First-principles data

[r²SCAN] MgMo3S4 in P-1, No. 2: net moment per formula unit = 0.00 μB
[r²SCAN] Ti2NiGe2 in Pmc21: net moment per formula unit = 0.00 μB
[r2SCAN+rVV10] CaRb7SbTe3 in Immm, No. 71: net moment per formula unit = 0.00 μB
[PBEsol] Rh21NiPt2 in Immm (remark: another spin order may be lower): net moment per formula unit = 1.07 μB
[LDA] BFeNi in Fmmm, No. 69: net moment per formula unit = 1.45 μB
[HSE06] Fe4MgO8Sr in P-31m, No. 162: net moment per formula unit = 0.00 μB
[r²SCAN] GeO2V in R-3m, No. 166: net moment per formula unit = 0.00 μB
[r2SCAN+rVV10] C8H12Cl6CuN4S2 in P-1, No. 2: net moment per formula unit = 0.00 μB
[r2SCAN+rVV10] Ga2SnI4 in C2/m: net moment per formula unit = 0.00 μB
[r2SCAN+rVV10] AlScSe5Zr in P-1, No. 2: net moment per formula unit = 0.00 μB
[LDA] CoFe2Pd in P4/mmm, No. 123 (remark: another spin order may be lower): net moment per formula unit = 7.38 μB
[BEEF-vdW] BaSrMn4O8 in P-31m (remark: another spin order may be lower): net moment per formula unit = 16.00 μB
[r²SCAN] Ti2VCoZnSi in P-4m2 (remark: the magnetic order is undecided): net moment per formula unit = 0.84 μB
[r2SCANh] CdO8Re2 in P-3m1, No. 164: net moment per formula unit = 0.00 μB
[HSEsol] CoF6Rb in R-3m, No. 166 (remark: another spin order may be lower): net moment per formula unit = 2.0 μB
[r²SCAN] BHf3N3Zr in R3m, No. 160: net moment per formula unit = 0.00 μB